First-principles data

| formula | symmetry | case | functional | remark | result |
|---|---|---|---|---|---|
| CrIrGa2 | Fm-3m | (110) surface, 8.5 Å film | PBEsol | - | surface energy 1.38 J/m2 |
| Ga1 P1 S1 Zn1(11-20) surface | R3m | terminated by Ga1 P1 S1 Zn1 over Ga1 P1 S1 Zn1 | r²SCAN | - | surface energy 0.73 J/m2 |
| a-Si₃₅C₂₄N₁₂H₂₉ (at.%, 2.510 g/cc) | - | - | r²SCAN | a learned potential made the glass | zero-frequency dielectric constant 7.926 |
| U2Ir2Sn | P4/mbm | - | r²SCAN | - | absolute local spin moment on U including SOC 1.50 Bohr magnetons |
| InGaAl2N4 | Cm | - | r²SCAN | - | average distance from the In site to its 4 nearest neighbors 2.101 Å |
| Ge1 La6 P4 | Cmcm | - | r²SCAN+rVV10 | - | electric field gradient (EFG) V_zz at germanium nuclei -6.37 ×10²¹ V/m²; electric field gradient asymmetry η at the germanium nucleus 0.57; abs(C_Q) for Ge 30.2 MHz; maximum germanium nuclear quadrupole resonance (NQR) frequency 4.89 MHz |
| NbN(10-10) [P-6m2]/W(110) [Im-3m] junction, coincidence cell 2 | - | - | r²SCAN+rVV10 | - | work of interfacial separation 3.89 J/m2; minimum interfacial distance 2.00 Å; contact potential difference 0.557 eV |
| Cs₂RbBi intermetallic | P6₃/mmc | - | r²SCAN+rVV10 shifted to the HSE06 gap | - | calculated optical absorption onset relative to E_g 0.37 eV; E_onset (direct absorption, α = 10/μm) 1.53 eV; direct absorption coefficient at 589 nm 14 per μm; ideal solar cell efficiency for a 0.5 μm thick absorber with direct absorption only 6.5 % |